Calculated properties

According to r²SCAN, LaTh2 (R-3m) has a total magnetic moment of 0.00 μB/formula unit.
According to r2SCAN+U, NpRbCsO4 (I4mm) has a total magnetic moment of 0.00 μB/formula unit.
According to r²SCAN, Y2MgRe3 (P63/mmc) has a total magnetic moment of 0.00 μB/formula unit.
At the r²SCAN level, WTcRuGa (F-43m) shows a total magnetic moment of 0.00 μB/formula unit.
At the r²SCAN level, Ce(IO3)3 (P21/c) shows a total magnetic moment of 1.00 μB/formula unit.
At the r²SCAN level, Pd2CaNa2 (Immm) shows a total magnetic moment of 0.00 μB/formula unit.
At the r2SCAN+D4 level, Ho5O7Cl (R-3m) (remark: 4f moments left out) shows a total magnetic moment of 0.00 μB/formula unit.
According to r2SCAN+rVV10, Nb2SrO5 (Cmmm) has a total magnetic moment of 0.00 μB/formula unit.